rhombohedral La8GeAs3Te4 [#166] | r²SCAN+rVV10 | energy above the hull (EAH): 0.0 meV atom⁻¹ | cohesion energy: 5.38 eV/atom | N(EF): 0.41 per eV per atom | unrenormalized Sommerfeld coefficient γ0: 15.5 mJ/(mol K²) | ρ_calc: 6.28 g/cm3 | formation energy per atom including spin-orbit coupling: -1.812 eV/atom
ZnMn2Se4 [Fd-3m] | r2SCAN meta-GGA | energy above the hull (EAH): 33 meV atom⁻¹ | cohesion energy: 3.35 eV/atom | N(EF): 0.39 per eV per atom | unrenormalized Sommerfeld coefficient γ0: 6.37 mJ/(mol K²) | ρ_calc: 5.39 g/cm3
Zr2AuGa3 [Cm] | r2SCAN meta-GGA | energy above the hull (EAH): 16 meV atom⁻¹ | cohesion energy: 4.53 eV/atom | N(EF): 0.39 per eV per atom | unrenormalized Sommerfeld coefficient γ0: 5.58 mJ/(mol K²) | ρ_calc: 9.12 g/cm3 | formation energy per atom including spin-orbit coupling: -0.661 eV/atom
orthorhombic BaY2Te4 [#63] | r²SCAN+rVV10 | heat capacity at 50 K and constant volume: 92.4 J/(mol K) | heat capacity at 100 K and constant volume: 143.5 J/(mol K) | heat capacity at 200 K and constant volume: 165.9 J/(mol K) | heat capacity at 298 K and constant volume: 170.8 J/(mol K) | heat capacity at 600 K and constant volume: 173.6 J/(mol K) | heat capacity at 1000 K and constant volume: 174.3 J/(mol K)